First-principles data

| crystal | symmetry | functional | result |
|---|---|---|---|
| K3Ce2AcS6 | C2/m | r2SCAN+rVV10 | density of states effective mass for electrons 7.8 m₀; CB effective density of states at 300 K 5.5e+20 per cm³; energy distance to the next-lowest conduction band with the same spin orientation 0.00 eV; hole DOS effective mass 31 m₀; VB effective density of states at 300 K 4.3e+21 per cm³; ΔE to next VB (same spin) 2.05 eV |
| RuGa2 | Fddd | r2SCAN | density of states effective mass for electrons 3.7 m₀; CB effective density of states at 300 K 1.8e+20 per cm³; energy distance from the lowest conduction band to the next 0.24 eV; m_h* 0.21 m₀; hole DOS effective mass 0.21 m₀; VB effective density of states at 300 K 2.5e+18 per cm³ |
| CsRbNpS3 | C2/c | r2SCAN+rVV10 | density of states effective mass for electrons 7.0 m₀; CB effective density of states at 300 K 4.6e+20 per cm³; energy distance to the next-lowest conduction band with the same spin orientation 0.05 eV; exchange splitting between the conduction band minima of the two spin channels 1.14 eV; m_h* 6.1 m₀; hole DOS effective mass 5.3 m₀ |
| BaH6F8 | P-62c | r2SCAN | density of states effective mass for electrons 0.59 m₀; CB effective density of states at 300 K 1.1e+19 per cm³; energy distance from the lowest conduction band to the next 0.72 eV; m_h* 32 m₀; hole DOS effective mass 21 m₀; VB effective density of states at 300 K 2.4e+21 per cm³ |
| KCdPuCl6 | P-31c | r2SCAN+rVV10 | density of states effective mass for electrons 18 m₀; CB effective density of states at 300 K 1.9e+21 per cm³; energy distance to the next-lowest conduction band with the same spin orientation 0.00 eV; exchange splitting between the conduction band minima of the two spin channels 1.49 eV; hole DOS effective mass 25 m₀; VB effective density of states at 300 K 3.1e+21 per cm³ |
| K4Tc2OCl10 | I4/mmm | r2SCAN+rVV10 | density of states effective mass for electrons 17 m₀; CB effective density of states at 300 K 1.8e+21 per cm³; energy distance to the next-lowest conduction band with the same spin orientation 0.00 eV; m_h* 4.7 m₀; hole DOS effective mass 9.1 m₀; VB effective density of states at 300 K 6.9e+20 per cm³ |
| Cs3Er(AsO4)2 | P-3m1 | r2SCAN | density of states effective mass for electrons 0.43 m₀; CB effective density of states at 300 K 7.1e+18 per cm³; energy distance from the lowest conduction band to the next 1.36 eV; m_h* 6.0 m₀; hole DOS effective mass 12 m₀; VB effective density of states at 300 K 1e+21 per cm³ |
| KZnRuCl6 | P312 | r2SCAN+rVV10 | density of states effective mass for electrons 9.5 m₀; CB effective density of states at 300 K 7.3e+20 per cm³; energy distance to the next-lowest conduction band with the same spin orientation 0.00 eV; exchange splitting between the conduction band minima of the two spin channels 1.37 eV; m_h* 11 m₀; hole DOS effective mass 6.9 m₀ |
| NaErO2 | C2/c | r2SCAN | density of states effective mass for electrons 0.42 m₀; CB effective density of states at 300 K 6.8e+18 per cm³; energy distance from the lowest conduction band to the next 0.23 eV |
| Mn2ZrWO8 | Cmmm | r2SCAN+U | density of states effective mass for electrons 2.9 m₀; CB effective density of states at 300 K 1.3e+20 per cm³; energy distance to the next-lowest conduction band with the same spin orientation 0.63 eV; m_h* 1.5 m₀; hole DOS effective mass 2.2 m₀; VB effective density of states at 300 K 8.2e+19 per cm³ |
| Sr2Cu3O5 | Immm | r2SCAN | density of states effective mass for electrons 4.9 m₀; CB effective density of states at 300 K 2.7e+20 per cm³; energy distance to the next-lowest conduction band with the same spin orientation 0.11 eV; m_h* 1.6 m₀; hole DOS effective mass 3.2 m₀; VB effective density of states at 300 K 1.5e+20 per cm³ |
| VSe2O6 | P4cc | r2SCAN+U | density of states effective mass for electrons 5.7 m₀; CB effective density of states at 300 K 3.4e+20 per cm³; energy distance to the next-lowest conduction band with the same spin orientation 0.00 eV; exchange splitting between the conduction band minima of the two spin channels 0.35 eV; m_h* 50 m₀; hole DOS effective mass 14 m₀ |
| C5H6FN3O3 | P21/m | r2SCAN+rVV10 | density of states effective mass for electrons 7.2 m₀; CB effective density of states at 300 K 4.8e+20 per cm³; energy distance from the lowest conduction band to the next 0.00 eV; m_h* 4.7 m₀; hole DOS effective mass 5.0 m₀; VB effective density of states at 300 K 2.8e+20 per cm³ |
| Cr2TiO5 | C2/c | r2SCAN+U | density of states effective mass for electrons 5.9 m₀; CB effective density of states at 300 K 3.6e+20 per cm³; energy distance to the next-lowest conduction band with the same spin orientation 0.00 eV; m_h* 15 m₀; hole DOS effective mass 18 m₀; VB effective density of states at 300 K 1.9e+21 per cm³ |
| Na2MgHfTe4 | P2/m | r2SCAN+rVV10 | density of states effective mass for electrons 1.4 m₀; CB effective density of states at 300 K 4.3e+19 per cm³; energy distance from the lowest conduction band to the next 1.08 eV; m_h* 0.48 m₀; hole DOS effective mass 1.1 m₀; VB effective density of states at 300 K 2.9e+19 per cm³ |
| Mn4O(PO4)2 | P21/c | r2SCAN+U | density of states effective mass for electrons 0.49 m₀; CB effective density of states at 300 K 8.6e+18 per cm³; energy distance to the next-lowest conduction band with the same spin orientation 0.93 eV; m_h* 5.4 m₀; hole DOS effective mass 6.3 m₀; VB effective density of states at 300 K 4e+20 per cm³ |
| C5H8Cu2N4 | Pna21 | r2SCAN+rVV10 | density of states effective mass for electrons 0.97 m₀; CB effective density of states at 300 K 2.4e+19 per cm³; energy distance from the lowest conduction band to the next 0.16 eV; m_h* 4.5 m₀; hole DOS effective mass 6.8 m₀; VB effective density of states at 300 K 4.4e+20 per cm³ |
| BiInWO6 | P-31c | r2SCAN | density of states effective mass for electrons 1.4 m₀; CB effective density of states at 300 K 4e+19 per cm³; energy distance from the lowest conduction band to the next 0.66 eV; m_h* 0.57 m₀; hole DOS effective mass 0.55 m₀; VB effective density of states at 300 K 1e+19 per cm³ |
| C4H10BrNO | P21/c | r2SCAN+rVV10 | density of states effective mass for electrons 1.8 m₀; CB effective density of states at 300 K 6e+19 per cm³; energy distance from the lowest conduction band to the next 0.21 eV; m_h* 17 m₀; hole DOS effective mass 14 m₀; VB effective density of states at 300 K 1.3e+21 per cm³ |
| BaRuO5 | R-3c | r2SCAN | density of states effective mass for electrons 4.4 m₀; CB effective density of states at 300 K 2.3e+20 per cm³; energy distance from the lowest conduction band to the next 0.00 eV; m_h* 4.1 m₀; hole DOS effective mass 12 m₀; VB effective density of states at 300 K 9.9e+20 per cm³ |
| C12H14AgF6N6Sb | C2/c | r2SCAN+rVV10 | density of states effective mass for electrons 8.2 m₀; CB effective density of states at 300 K 5.9e+20 per cm³; energy distance from the lowest conduction band to the next 0.00 eV; m_h* 8.9 m₀; hole DOS effective mass 12 m₀; VB effective density of states at 300 K 1e+21 per cm³ |
| RuSeS | Fdd2 | r2SCAN | density of states effective mass for electrons 0.95 m₀; CB effective density of states at 300 K 2.3e+19 per cm³; energy distance from the lowest conduction band to the next 0.57 eV; m_h* 1.0 m₀; hole DOS effective mass 3.4 m₀; VB effective density of states at 300 K 1.6e+20 per cm³ |
| Sr2P7Cl | C2/c | r2SCAN+rVV10 | density of states effective mass for electrons 5.5 m₀; CB effective density of states at 300 K 3.3e+20 per cm³; energy distance from the lowest conduction band to the next 0.00 eV; m_h* 3.2 m₀; hole DOS effective mass 4.5 m₀; VB effective density of states at 300 K 2.4e+20 per cm³ |
| C14H12O3 | P-1 | r2SCAN+rVV10 | density of states effective mass for electrons 4.1 m₀; CB effective density of states at 300 K 2.1e+20 per cm³; energy distance from the lowest conduction band to the next 0.20 eV; m_h* 10 m₀; hole DOS effective mass 6.8 m₀; VB effective density of states at 300 K 4.4e+20 per cm³ |
| RbAgOsBr6 | C2 | r2SCAN+rVV10 | density of states effective mass for electrons 15 m₀; CB effective density of states at 300 K 1.5e+21 per cm³; energy distance to the next-lowest conduction band with the same spin orientation 0.00 eV; m_h* 4.3 m₀; hole DOS effective mass 6.7 m₀; VB effective density of states at 300 K 4.3e+20 per cm³ |
| KCu3F8 | C2/m | r2SCAN | density of states effective mass for electrons 6.1 m₀; CB effective density of states at 300 K 3.8e+20 per cm³; energy distance to the next-lowest conduction band with the same spin orientation 0.52 eV; m_h* 8.1 m₀; hole DOS effective mass 7.5 m₀; VB effective density of states at 300 K 5.1e+20 per cm³ |
| CaAgSeI | R-3m | r2SCAN+rVV10 | density of states effective mass for electrons 0.36 m₀; CB effective density of states at 300 K 5.5e+18 per cm³; energy distance from the lowest conduction band to the next 0.94 eV; m_h* 1.1 m₀; hole DOS effective mass 2.8 m₀; VB effective density of states at 300 K 1.2e+20 per cm³ |
| DyTmH2Cl4 | P-6m2 | r2SCAN+rVV10 | density of states effective mass for electrons 3.6 m₀; CB effective density of states at 300 K 1.7e+20 per cm³; energy distance from the lowest conduction band to the next 0.02 eV; m_h* 1.9 m₀; hole DOS effective mass 2.2 m₀; VB effective density of states at 300 K 8.1e+19 per cm³ |
| MgTe | Pmmn | r2SCAN+rVV10 | density of states effective mass for electrons 0.24 m₀; CB effective density of states at 300 K 2.9e+18 per cm³; energy distance from the lowest conduction band to the next 0.07 eV; m_h* 0.95 m₀; hole DOS effective mass 1.7 m₀; VB effective density of states at 300 K 5.5e+19 per cm³ |
| TlMgMnCl5 | C2/c | r2SCAN+U+rVV10 | density of states effective mass for electrons 4.0 m₀; CB effective density of states at 300 K 2e+20 per cm³; energy distance to the next-lowest conduction band with the same spin orientation 0.00 eV; m_h* 2.0 m₀; hole DOS effective mass 2.8 m₀; VB effective density of states at 300 K 1.2e+20 per cm³ |
| Rb4PrAc3O8 | R-3m | r2SCAN | density of states effective mass for electrons 0.47 m₀; CB effective density of states at 300 K 8.1e+18 per cm³; energy distance from the lowest conduction band to the next 0.05 eV; m_h* 1.6 m₀; hole DOS effective mass 2.6 m₀; VB effective density of states at 300 K 1.1e+20 per cm³ |
| KLaSiSe4 | P21 | r2SCAN+rVV10 | density of states effective mass for electrons 2.2 m₀; CB effective density of states at 300 K 8.3e+19 per cm³; energy distance from the lowest conduction band to the next 0.30 eV; m_h* 0.70 m₀; hole DOS effective mass 2.0 m₀; VB effective density of states at 300 K 7e+19 per cm³ |